First-principles data

Crystal	Symmetry	Theory	Unit cell volume (8 atoms) [Å³]	Volume per atom [Å³]
MnTe	Fm-3m	r2SCAN meta-GGA	202.6	25.33